Computed values

With r2SCAN+rVV10, we obtain for glassy (Ga₂O₃)₀.₃₂₃(In₂O₃)₀.₂₅₂(ZnO)₀.₄₂₅ (remark: a learned potential made the glass; this method failed its lab check; its conductivities tend to be low) a κ at room temperature in the Allen-Feldman model of 0.753 W/m·K and a thermal diffusivity a (T = 300 K) of 0.298 mm²/s.
Calculations on the (010) facet of AgHgPS₄ (space group Pc) (S-terminated, with HgS beneath) with DFT (r2SCAN) yield a S surface-atom displacement along the outward normal, referenced to the slab center of -0.02 Å.